First-principles data

r2SCAN+rVV10 predicts that Rb2HfSb2O6 (space group C2/m, #12) has an electron density of states mass of 1.7 m_e, an effective density of conduction states at 300 K of 5.8e+19 per cm³, a distance to the next conduction band of 0.58 eV, a hole mass of 1.3 m_e, a hole density of states mass of 1.3 m_e and an effective density of valence states at 300 K of 3.6e+19 per cm³.
r2SCAN+DMFT at 600 K gives TiV2N3 (space group Immm) (double counting: following, bands: r2scan, kelvin: 600) a magnetic ions' share of the states at the poorer edge of the gap by DMFT, taken as 0 if there is no gap or a wide band sets it of 0.00 %.
r2SCAN shifted to the HSE06 gap predicts that Al8Ta6O27F (space group P1, #1) has a calculated onset above band gap of 0.03 eV, an onset of direct absorption at 10 per μm of 1.66 eV, a direct absorption at 589 nm of 6.8 per μm and an efficiency of an ideal solar cell 0.5 μm thick by direct absorption of 32.1 %.
DFT-PBEsol predicts that V3Co2PN (space group Fd-3m, #227) has a density of 7.33 g/cm³, an energy above competing phases of 6 meV/atom and a states at Fermi level of 0.80 per eV per atom.
r2SCAN+rVV10 predicts that amorphous Ge15Sb12Se47Te26 (remark: a learned potential made the glass; this method failed its lab check; its conductivities tend to be low) has a Allen-Feldman thermal conductivity (100 K) of 0.124 W/(m K), a Allen-Feldman thermal conductivity (150 K) of 0.129 W/(m K), a Allen-Feldman thermal conductivity (200 K) of 0.132 W/(m K), a Allen-Feldman thermal conductivity (250 K) of 0.133 W/(m K), a Allen-Feldman thermal conductivity (400 K) of 0.134 W/(m K) and a Allen-Feldman thermal conductivity (500 K) of 0.134 W/(m K).
r2SCAN+rVV10 predicts that amorphous Ge47Te53 (remark: a learned potential made the glass; its conductivities tend to be high) has a Cahill-Pohl minimum thermal conductivity at 300 K of 0.29 W/(m K), a Cahill-Pohl minimum thermal conductivity at high temperature of 0.30 W/(m K), a longitudinal speed of sound of 2.49 km/s and a transverse speed of sound of 1.35 km/s.
r2SCAN+rVV10 gives a-SiO2–Al2O3–B2O3 (78.8 mol% SiO2, 12.7 mol% Al2O3, 8.5 mol% B2O3) (remark: a learned potential made the glass; the cells have voids) a density of 2.28 g/cm³.
r2SCAN+U gives silver manganese phosphate (space group P-1, #2) a hole mass (at 3° from [01−1]) of 3.7 m_e, a hole mass (at 23° from [1−1−1]) of 9.3 m_e and a hole mass (at 12° from a) of 26 m_e.
DFT (r2SCAN) predicts that LiSrP (space group R-3m) has a calculated smallest direct gap of 1.805 eV.
r2SCAN+rVV10 with HSE06 band edges predicts that Fm-3m KF(100) on P4/nmm LaOCl(001) has a valence offset (film less substrate) of -0.0119 eV and a conduction offset (film less substrate) of 2.79 eV.
r2SCAN+SOC predicts that IrGa2 (space group Cmcm) (remark: The undoped crystal's own electrons and holes change the coefficient by 10 μV/K or more up to 10²¹ per cm³ at 300 K, up to 10²¹ at 600 K and up to 10²¹ at 900 K, and the second set's often at heavier doping and lower temperature too. Those values hang on the overlap, and on giving electrons and holes the same relaxation time. HSE06 gives these bands no gap) has a undoped conductivity over relaxation time (c, 300 K) of 130 ×10¹⁸ per Ω m s, a undoped conductivity over relaxation time (c, 600 K) of 130 ×10¹⁸ per Ω m s and a undoped conductivity over relaxation time (c, 900 K) of 130 ×10¹⁸ per Ω m s.
DFT (r2SCAN) gives the interface between NbSi2 and ZnO(000-1) an interface energy of -0.15 J/m².